{"compound": "HfNbB4", "space_group": "No. 71", "method": "r2SCAN", "mean Bader basin volume (Hf) [Å³]": 11.0, "mean Bader basin volume (Nb) [Å³]": 11.9, "mean Bader basin volume (B) [Å³]": 8.6}